r2SCAN+rVV10 gives amorphous In27.7Si10.2O62 (remark: a learned potential made the glass) a phonon entropy Sph (T = 300 K) of 2.41 k_B per atom and a zero-point vibrational energy (ZPVE) of 73.2 meV/atom.
r2SCAN+rVV10 predicts that amorphous Al60Si32B8 oxynitride with 50% N (remark: a learned potential made the glass) has a phonon entropy Sph (T = 300 K) of 1.42 k_B per atom and a zero-point vibrational energy (ZPVE) of 102 meV/atom.
r2SCAN+rVV10 predicts that amorphous Ta13.1Te18.1O68.8 (remark: a learned potential made the glass) has a phonon entropy Sph (T = 300 K) of 2.71 k_B per atom and a zero-point vibrational energy (ZPVE) of 66.2 meV/atom.
r2SCAN+rVV10 predicts that amorphous Hf58La23Si14Al5 oxide (remark: a learned potential made the glass) has a phonon entropy Sph (T = 300 K) of 2.48 k_B per atom and a zero-point vibrational energy (ZPVE) of 70.0 meV/atom.
r2SCAN+rVV10 gives amorphous Si31.1B2.7O66.2 (remark: a learned potential made the glass; the cells have voids) a phonon entropy Sph (T = 300 K) of 1.66 k_B per atom and a zero-point vibrational energy (ZPVE) of 107 meV/atom.
r2SCAN+rVV10 predicts that amorphous B26.1Mg23.1O27.9N22.9 (remark: a learned potential made the glass) has a phonon entropy Sph (T = 300 K) of 1.59 k_B per atom and a zero-point vibrational energy (ZPVE) of 109 meV/atom.
r2SCAN predicts that amorphous tungsten-cobalt-silicon (56 at.% W, 39 at.% Co and 5 at.% Si) (remark: a learned potential made the glass; some cells are partly ordered) has a phonon entropy Sph (T = 300 K) of 4.08 k_B per atom and a zero-point vibrational energy (ZPVE) of 31.9 meV/atom.
r2SCAN+rVV10 gives amorphous Hf60Y30Al10 oxynitride with 50% N (remark: a learned potential made the glass) a phonon entropy Sph (T = 300 K) of 2.48 k_B per atom and a zero-point vibrational energy (ZPVE) of 67.2 meV/atom.
r2SCAN+rVV10 predicts that amorphous In71Ga16Zn13 oxide (remark: a learned potential made the glass) has a phonon entropy Sph (T = 300 K) of 2.65 k_B per atom and a zero-point vibrational energy (ZPVE) of 61.1 meV/atom.
r2SCAN+rVV10 predicts that amorphous Ge6Sb6Te88 (remark: a learned potential made the glass) has a phonon entropy Sph (T = 300 K) of 6.16 k_B per atom and a zero-point vibrational energy (ZPVE) of 16.7 meV/atom.
r2SCAN gives amorphous Fe84B10Co6 (remark: a learned potential made the glass) a phonon entropy Sph (T = 300 K) of 3.33 k_B per atom and a zero-point vibrational energy (ZPVE) of 42.0 meV/atom.
r2SCAN+rVV10 gives amorphous germanium-arsenic-tellurium-selenium (34 at.% Ge, 26 at.% As, 9 at.% Te and 31 at.% Se) (remark: a learned potential made the glass) a phonon entropy Sph (T = 300 K) of 4.80 k_B per atom and a zero-point vibrational energy (ZPVE) of 26.9 meV/atom.
r2SCAN+rVV10 gives amorphous Sb50As19S31 (remark: a learned potential made the glass) a phonon entropy Sph (T = 300 K) of 4.87 k_B per atom and a zero-point vibrational energy (ZPVE) of 26.8 meV/atom.
r2SCAN+rVV10 gives amorphous Hf24.2Al7.6Zr2.8O65.4 (remark: a learned potential made the glass) a phonon entropy Sph (T = 300 K) of 2.25 k_B per atom and a zero-point vibrational energy (ZPVE) of 72.2 meV/atom.
r2SCAN+rVV10 gives amorphous Nb27.1Si1.7O71.2 (remark: a learned potential made the glass) a phonon entropy Sph (T = 300 K) of 2.33 k_B per atom and a zero-point vibrational energy (ZPVE) of 73.0 meV/atom.
r2SCAN+rVV10 predicts that amorphous Sn19.3Hf7.9Al7.3O65.5 (remark: a learned potential made the glass) has a phonon entropy Sph (T = 300 K) of 2.25 k_B per atom and a zero-point vibrational energy (ZPVE) of 72.7 meV/atom.
r2SCAN+rVV10 gives amorphous Hf20.7Ti12.7O66.7 (remark: a learned potential made the glass) a phonon entropy Sph (T = 300 K) of 2.29 k_B per atom and a zero-point vibrational energy (ZPVE) of 70.7 meV/atom.
r2SCAN predicts that amorphous iron-zirconium-cobalt (68 at.% Fe, 20 at.% Zr and 12 at.% Co) (remark: a learned potential made the glass) has a phonon entropy Sph (T = 300 K) of 3.78 k_B per atom and a zero-point vibrational energy (ZPVE) of 33.9 meV/atom.
r2SCAN predicts that amorphous Co59Fe30Nb11 (remark: a learned potential made the glass) has a phonon entropy Sph (T = 300 K) of 3.62 k_B per atom and a zero-point vibrational energy (ZPVE) of 35.8 meV/atom.
r2SCAN+rVV10 predicts that amorphous tin-arsenic-tellurium (15 at.% Sn, 50 at.% As and 35 at.% Te) (remark: a learned potential made the glass) has a phonon entropy Sph (T = 300 K) of 5.41 k_B per atom and a zero-point vibrational energy (ZPVE) of 22.0 meV/atom.
r2SCAN+rVV10 gives amorphous BCN:H (19 at.% B, 61 at.% C, 8 at.% N and 12 at.% H, mass density 2.647 g cm⁻³) (remark: a learned potential made the glass; the glass is under strong stress) a phonon entropy Sph (T = 300 K) of 0.594 k_B per atom and a zero-point vibrational energy (ZPVE) of 178 meV/atom.
r2SCAN+rVV10 predicts that amorphous Sn65Zn35 oxide (remark: a learned potential made the glass) has a phonon entropy Sph (T = 300 K) of 2.49 k_B per atom and a zero-point vibrational energy (ZPVE) of 65.7 meV/atom.
r2SCAN+rVV10 predicts that amorphous Si54K30Na16 oxide (remark: a learned potential made the glass; the cells have voids) has a phonon entropy Sph (T = 300 K) of 2.38 k_B per atom and a zero-point vibrational energy (ZPVE) of 84.1 meV/atom.
r2SCAN+rVV10 predicts that amorphous Zn79In13Mg8 oxide (remark: a learned potential made the glass) has a phonon entropy Sph (T = 300 K) of 2.75 k_B per atom and a zero-point vibrational energy (ZPVE) of 58.6 meV/atom.